First-principles data

r²SCAN gives Mg2IrAg (space group P4/mmm, #123) an ε′(633 nm) of -10 and an Im(ε) at 633 nm of 18.
r²SCAN predicts that ScCo (space group Pm-3m) has an ε′(633 nm) of 4.3 and an Im(ε) at 633 nm of 18.
r²SCAN predicts that ZrTa4Nb5 (space group P4/mmm, #123) has an ε′(633 nm) of -5.9 and an Im(ε) at 633 nm of 11.
r²SCAN+U predicts that infinite-layer LaNiO2 has an ε′(633 nm) of 5.2 and an Im(ε) at 633 nm of 2.0.
r²SCAN predicts that CaY2Ir2 (space group P4/mbm, #127) has an ε′(633 nm) of -2.1 and an Im(ε) at 633 nm of 19.
r²SCAN predicts that BaPdCuGa2 (space group P4/nmm, #129) has an ε′(633 nm) of -12 and an Im(ε) at 633 nm of 12.
r²SCAN predicts that CuGaSe2 (space group P3m1, #156) has an ε′(633 nm) of 10 and an Im(ε) at 633 nm of 3.7.
r²SCAN predicts that WRu2Ir (space group Amm2, #38) has an ε′(633 nm) of 17 and an Im(ε) at 633 nm of 41.
r²SCAN gives SrAgAuIn (space group R3m, #160) an ε′(633 nm) of -10 and an Im(ε) at 633 nm of 5.7.
r²SCAN gives RhPdZn6 (space group P4/mmm, #123) an ε′(633 nm) of -8.3 and an Im(ε) at 633 nm of 5.9.
r²SCAN gives Y3Co4B4N3 (space group I4/mmm, #139) an ε′(633 nm) of 2.9 and an Im(ε) at 633 nm of 14.
r²SCAN predicts that W6B4C (space group Pbam, #55) has an ε′(633 nm) of 1.8 and an Im(ε) at 633 nm of 36.
r²SCAN predicts that CeRhGe (space group Pnma) has an ε′(633 nm) of 6.9 and an Im(ε) at 633 nm of 20.
r²SCAN+rVV10 predicts that Bi3Se4 (space group R-3m, #166) has an ε′(633 nm) of 23 and an Im(ε) at 633 nm of 12.
r²SCAN gives Ti6Ni16Si7 (space group Fm-3m, #225) an ε′(633 nm) of 0.25 and an Im(ε) at 633 nm of 24.
r²SCAN predicts that ordered Ba0.5Sr0.5Pt4B (space group P6/mmm, #191) has an ε′(633 nm) of -1.1 and an Im(ε) at 633 nm of 22.
r²SCAN predicts that AgCuSe (space group C2/m, #12) has an ε′(633 nm) of 7.6 and an Im(ε) at 633 nm of 5.4.
r²SCAN predicts that PtCu5 (space group Cm, #8) has an ε′(633 nm) of -11 and an Im(ε) at 633 nm of 20.
r²SCAN gives Sr2ZnPtO6 (space group R-3, #148) an ε′(633 nm) of 2.1 and an Im(ε) at 633 nm of 3.0.
r²SCAN predicts that HfFeGe (space group I4/mmm) has an ε′(633 nm) of 1.7 and an Im(ε) at 633 nm of 17.
r²SCAN+rVV10 gives BiPt2Se3 (space group P-3m1, #164) an ε′(633 nm) of -1.1 and an Im(ε) at 633 nm of 17.
r²SCAN gives HfCu2Au8 (space group C2/m, #12) an ε′(633 nm) of -10 and an Im(ε) at 633 nm of 22.
r²SCAN gives L21 ScCu2Al an ε′(633 nm) of -5.9 and an Im(ε) at 633 nm of 16.
r²SCAN predicts that Al2Ti5N3 (space group R-3m, #166) has an ε′(633 nm) of -0.38 and an Im(ε) at 633 nm of 20.